Calculated properties

Boltzmann equation in the hybrid HSE06 gives InScTe2 in R-3m (remark: without scattering by electrons) a highest-to-lowest directional ratio of lattice thermal conductivity κ_l at 300 K obtained by solving the BTE with HSE06 of 1.59, a lowest directional lattice thermal conductivity at 300 K from the Boltzmann transport equation with HSE06 of 0.74 W m⁻¹ K⁻¹ and an average lattice thermal conductivity at 300 K from the Boltzmann transport equation (HSE06) of 1.03 W m⁻¹ K⁻¹.
Boltzmann equation in the hybrid HSE06 predicts that NiSeO4 in Cmcm (remark: without scattering by spins) has a highest-to-lowest directional ratio of lattice thermal conductivity κ_l at 300 K obtained by solving the BTE with HSE06 of 1.45, a lowest directional lattice thermal conductivity at 300 K from the Boltzmann transport equation with HSE06 of 6.55 W m⁻¹ K⁻¹ and an average lattice thermal conductivity at 300 K from the Boltzmann transport equation (HSE06) of 8.02 W m⁻¹ K⁻¹.